Computed values

SrCu2FeO4 [No. 131] was studied in r2SCAN+U, where its unit cell volume (Z = 2) equals 187.4 Å³ and its volume per atom equals 11.71 Å³. Ga3P2Sb [No. 156] was studied in MACE-MPA-0 (machine-learned potential), where its unit cell volume (6 atoms) equals 141.7 Å³ and its volume per atom equals 23.62 Å³. Ag4In4Se5S3 [No. 1] was studied in PET-OMat-S (machine-learned potential), where its unit cell volume equals 440.5 Å³, its number of formula units Z equals 1 and its volume per atom equals 27.53 Å³. Within r²SCAN, SrRhIrSi2 [No. 119] is found to have a cell volume (10 atoms) of 179.0 Å³.